Ta3Cr [Pm-3n] (on the lattice of Mo3Cr) was studied in DFT (r2SCAN) (remark: doubtful: two programs disagree under PBEsol), where its magnetic moment equals 0.39 μB/atom.